compound & symmetry & functional & result \\
\hline
calcium actinium tin nitride (Ca2AcSnN) & P4/mmm & r2SCAN+rVV10 & mean Bader effective charge Q_B of Ca 1.36 e; mean Bader effective charge Q_B of Ac 1.61 e; mean Bader effective charge Q_B of Sn -2.31 e; mean Bader effective charge Q_B of N -2.03 e \\
intermetallic VNiRu2 & P4/mmm & r²SCAN & B_0 282 GPa \\